La3 S1 Sb2 (space group P-3m1) / r2SCAN / ρλ figure of merit for c-axis transport: 50.75 10⁻¹⁶ Ω m²